Task: estimate the r2SCAN result for Al2SnO(BO3)2 in R32.
Answer: mass density 3.05 g/cm³

Q: What does r2SCAN give for MgGaB4 in Immm?
A: The mass density is 4.070 g/cm³, the mean nearest-neighbour distance is 1.989 Å, the lattice constant a is 3.073 Å, the b is 5.266 Å, the cell parameter along the c axis is 6.921 Å and the average distance from the Mg site to its 12 nearest neighbors is 2.464 Å.

Task: estimate the r2SCAN+rVV10 result for CsTa3SnSb2 in C2/m.
Answer: mass density 9.25 g/cm³, signed distance to the hull of all other phases (positive above) -24 meV/atom, atomization energy per atom 5.30 eV per atom and density of states at the Fermi level 0.18 per eV per atom

Task: estimate the r2SCAN+U result for Li6La2Al6Ti2O19 in R-3.
Answer: mass density 4.30 g/cm³ and signed distance to the hull of all other phases (positive above) 212 meV/atom

Q: What does r2SCAN+rVV10 give for Y4As2Se3 in Cc, No. 9?
A: The mass density is 5.10 g/cm³, the signed distance to the hull of all other phases (positive above) is 31 meV/atom and the atomization energy per atom is 5.51 eV per atom.

Q: What does r2SCAN+rVV10 give for amorphous Hf70Al30 oxide (remark: a learned potential made the glass)?
A: The ρ is 8.04 g/cm³.

Q: What does r2SCAN give for CaIn2As2O7 in R32, No. 155?
A: The mass density is 4.20 g/cm³.

Q: What does r2SCAN give for LaGe5 in Immm, No. 71?
A: The mass density is 6.55 g/cm³, the signed distance to the hull of all other phases (positive above) is 114 meV/atom, the atomization energy per atom is 4.15 eV per atom and the density of states at the Fermi level is 0.43 per eV per atom.

Task: estimate the r2SCAN result for Mg3Zn5Pt4O16 in Cm, No. 8.
Answer: mass density 7.69 g/cm³, signed distance to the hull of all other phases (positive above) 20 meV/atom and atomization energy per atom 4.40 eV per atom

Task: estimate the r2SCAN+rVV10 result for Hf27.7Si8.3O48N16 glass (remark: a learned potential made the glass).
Answer: ρ 8.20 g/cm³

Task: estimate the r2SCAN result for Al3Si9O3N13 in Pm.
Answer: mass density 3.13 g/cm³ and atomization energy per atom 6.04 eV per atom

Q: What does r2SCAN give for KLaTh2Te4 in R-3m, No. 166?
A: The mass density is 6.88 g/cm³, the atomization energy per atom is 4.68 eV per atom and the density of states at the Fermi level is 0.565 per eV per atom.